[r²SCAN] BaAgPb (P6_3/mmc, No. 194): cell volume V = 201.1 Å³, number of formula units Z = 2, volume per atom = 33.52 Å³
[SevenNet-l3i5 (machine-learned potential)] TiNb2Mo6 (P-1, No. 2): cell volume V = 146.7 Å³, number of formula units Z = 1, volume per atom = 16.30 Å³